First-principles data

Formula	Symmetry	Theory	Result
CsK₂Ag₃Sb₂	R3̄m	r2SCAN+rVV10	cell volume V (hexagonal axes, 24 atoms) 761.3 Å³
Bi₃O₄Cl	P4/mmm	HSE06 hybrid DFT	unit cell volume 139.7 Å³; number of atoms in the cell 8
Sc₉Al₃SO₂	P3̄m1	HSE06 hybrid DFT	unit-cell volume (Z = 1) 272.0 Å³
PtNi2	I41/amd	MEAM (force field)	unit-cell volume 295.7 Å³; number of formula units Z 8